BaPd(PO4)2 in C2/m, V_O, site 4i at 0.32 0 0.88
functional: r²SCAN with HSE06 band edges
remark: further charges may be stable
unpaired-spin count for q = +2: 0.00
unpaired-spin count for q = +1: 1
unpaired-spin count for q = 0: 0.00